{"compound": "TaRhGa", "space_group": "P-6m2", "method": "r2SCAN meta-GGA", "V_zz(Ta) [×10²¹ V/m²]": -20.0, "EFG asymmetry (Ta)": 0.00, "unsigned quadrupole coupling constant (QCC) of Ta [MHz]": 1536, "highest-frequency Ta NQR line [MHz]": 329, "V_zz(Rh) [×10²¹ V/m²]": 3.98, "EFG asymmetry (Rh)": 0.00}
{"compound": "Cu4TiS4", "space_group": "I-42m", "system": "at 600 K", "method": "r2SCAN meta-GGA", "frequency at which the normalised accumulated lattice thermal conductivity for 100 nm crystallites reaches 50% [cm^-1]": 47, "frequency at which the normalised accumulated lattice thermal conductivity for 100 nm crystallites reaches 90% [cm^-1]": 73}